Computed values

| compound | symmetry | method | result |
|---|---|---|---|
| Fe₂YbO₄ | R-3m | DFT-r2SCAN | unit cell volume (hexagonal axes, Z = 3) 255.8 Å³ |
| ZnAgP | F-43m | PET-MAD-S 1.6 (machine-learned potential) | unit cell volume 210.2 Å³; number of atoms in the cell 12 |
| InTe | P63/mmc | r²SCAN+D3(BJ) | unit cell volume (8 atoms) 288.9 Å³ |
| Ni₄GeSi₃ | R3 | DFT-PBEsol | unit cell volume (hexagonal axes) 277.0 Å³; number of formula units Z 3; volume per atom 11.54 Å³ |
| Ba2N | R-3m | DFT-PBEsol | unit cell volume (hexagonal axes) 303.9 Å³; number of formula units Z 3; volume per atom 33.77 Å³ |
| potassium zinc cyanide | Fd-3m | B3LYP | unit cell volume (Z = 8) 2060 Å³; volume per atom 23.41 Å³ |
| Sn₂Mn₃Tc₃ | Amm2 | DFT-r2SCAN | unit cell volume (16 atoms) 255.8 Å³ |
| Ga₃CuAs₂Te₂ | P-4m2 | SCAN+rVV10 | unit cell volume 196.8 Å³; number of atoms in the cell 8 |
| CoNb₂Ti | Imm2 | MACE-MPA-0 (machine-learned potential) | unit cell volume (Z = 2) 126.1 Å³ |
| alpha-BeH2 | Ibam | PET-MAD (a learned potential that was trained on r²SCAN), at its own relaxed structure and not DFT's | unit cell volume (Z = 12) 281.2 Å³ |
| In₃PAs₂ | I-4m2 | DFT-PBE | unit cell volume 342.5 Å³; number of atoms in the cell 12 |
| Cu3InTe4 | P-4m2 | DFT-r2SCAN | unit cell volume (Z = 1) 220.1 Å³; volume per atom 27.51 Å³ |
| BiCd₂Cl | R3m | PET-OMat-S (machine-learned potential) | unit cell volume (hexagonal axes) 445.8 Å³; number of formula units Z 3 |
| ordered LaAl₀.₅Ga₀.₅ | Amm2 | DFT-HSE06 | unit cell volume 233.0 Å³; number of atoms in the cell 8 |
| AgMoZr₂ | P4/mmm | MS-PBEl | unit cell volume 77.47 Å³; number of formula units Z 1 |
| Cu₂HfCa | P4/mmm | WC | unit cell volume 75.40 Å³; number of formula units Z 1 |